With PBEsol+D3(BJ), we obtain for B1 MgS a cell volume V (8 atoms) of 136.7 Å³ and a volume per atom of 17.09 Å³.
With MACE-MPA-0 (machine-learned potential), we obtain for CrIr₃Ru₂ (space group Amm2, #38) a cell volume V of 166.4 Å³ and a number of formula units Z of 2.
With LDA, we obtain for Ge2SSe (space group Amm2) a cell volume V of 159.6 Å³ and a number of formula units Z of 2.
With OFR2, we obtain for BaCu2P2 (space group P4/nmm) a cell volume V (Z = 2) of 177.8 Å³ and a volume per atom of 17.78 Å³.
Calculations on BiPtO₄ (space group P2, #3) with r²SCAN+rVV10 yield a cell volume V of 821.7 Å³, a number of formula units Z of 11 and a volume per atom of 12.45 Å³.
Calculations on RuCo₃Ag (space group R3m, #160) with BEEF-vdW yield a cell volume V (hexagonal axes) of 198.5 Å³, a number of formula units Z of 3 and a volume per atom of 13.23 Å³.
Calculations on KIrS₂ (space group R3m, #160) with PBEsol+SOC yield a cell volume V (hexagonal axes) of 237.1 Å³ and a number of atoms in the cell of 12.
With PBE, we obtain for Cr₂VTe₄ (space group C2/m, #12) a cell volume V (Z = 2) of 343.6 Å³.